r2SCAN meta-GGA gives SrMnCuGe2 in I-4m2 a calculated band gap of 0.00 eV. DD-r²SCANH gives CsInTe2 in I-4m2, tetragonal a calculated band gap of 1.74 eV. In experiments on CsInTe2 (I4/mcm), the band gap is 2.16 eV. rSCAN gives rock-salt CdS in Fm-3m (+0.5% biaxial strain in the (110) plane) a calculated band gap of 0.53 eV. Experimentally, unstrained CdS (wurtzite, P63mc) has a band gap of 2.42 eV (at Γ). DFT (PBEsol) predicts that Sc2InAl3N6 in P3m1 (on the lattice of Sc2GaAl3N6) has a calculated band gap of 1.09 eV.